## HfTi₂Ni₃PdAs₄ (Pm, monoclinic)
r2SCAN meta-GGA results
field gradient Vzz (Hf): -8.17 ×10²¹ V/m²
field gradient's asymmetry (Hf): 0.24
quadrupole coupling size (Hf): 666 MHz
highest NQR line (Hf): 142 MHz

## Sc₈C₄N (R-3m, rhombohedral), (01-12)-oriented surface, terminated by 2 Sc, with C₂N beneath
r2SCAN meta-GGA results
work function: 3.1 eV

## Cu3Mg(OH)6Cl2 (P-3m1), at 300 K
r2SCAN+rVV10 results
lattice thermal conductivity within one 100 nm grain (a): 4.4 W/(m K)
lattice thermal conductivity within one 100 nm grain (b): 4.4 W/(m K)
lattice thermal conductivity within one 100 nm grain (c): 1.6 W/(m K)

## tetragonal Nb₃B₂ (110) on a bcc Mo (100) substrate, fit 4
r2SCAN+rVV10 results
work of separation: 5.04 J/m²
shortest distance across: 1.99 Å
contact potential: 0.784 eV